Computed values

1. triclinic HgZn2SiS5 [P1, #1], P-on-S substitution (P(S)): the study of a defect (r2SCAN+rVV10, against HSE06's band edges) E_form (mid-gap Fermi level, growth conditions favoring the defect) 0.79 eV
2. 3R-molybdenum diselenide, Sb-on-Se substitution (Sb(Se)): the study of a defect (r2SCAN+rVV10, against HSE06's band edges) E_form (mid-gap Fermi level, growth conditions favoring the defect) 0.55 eV
3. cubic cuprous oxide [Pn-3m, #224], P-on-O substitution (P(O)): the study of a defect (r2SCAN, against HSE06's band edges) E_form (mid-gap Fermi level, growth conditions favoring the defect) 5.56 eV
4. monoclinic GeP [C2/m], interstitial Ca: the study of a defect (r2SCAN+rVV10, against HSE06's band edges) E_form (mid-gap Fermi level, growth conditions favoring the defect) 2.40 eV, interstitial E_f at EF = Eg/2 (elemental chemical potential) -0.54 eV
5. monoclinic Cu2HgSiTe2Se2 [C2, #5], interstitial S atom (S(i)): the study of a defect (r2SCAN+rVV10, against HSE06's band edges) E_form (mid-gap Fermi level, growth conditions favoring the defect) 2.08 eV, interstitial E_f at EF = Eg/2 (elemental chemical potential) 1.08 eV
6. triclinic NbTeSeBr2 [P-1, #2], interstitial H atom (H(i)): the study of a defect (r2SCAN+rVV10, against HSE06's band edges) E_form (mid-gap Fermi level, growth conditions favoring the defect) 1.64 eV
7. CuBe2AlTe4 [Pmn21], interstitial H: the study of a defect (r2SCAN, against HSE06's band edges) E_form (mid-gap Fermi level, growth conditions favoring the defect) 1.40 eV
8. cassiterite (tin dioxide), Y-on-Sn substitution (Y(Sn)): the study of a defect (r2SCAN, against HSE06's band edges, with one trapped carrier's self-interaction removed) E_form (mid-gap Fermi level, growth conditions favoring the defect) 2.23 eV